{"formula": "Heusler YAu₂In", "sg": "Fm3̄m", "xc": "r2SCAN", "shortest Au–In bond length [angstrom]": 3.01, "shortest Y–Au bond length [angstrom]": 3.01}